AFQMC on cohesion (against r2SCAN) predicts that Li2HgSnTe4 [I-42m] has an auxiliary-field quantum Monte Carlo correction to the cohesive energy of 0.09 eV/atom.
AFQMC on cohesion (against r2SCAN) predicts that LiBeAsO4 [I-4] has an auxiliary-field quantum Monte Carlo correction to the cohesive energy of 0.02 eV/atom.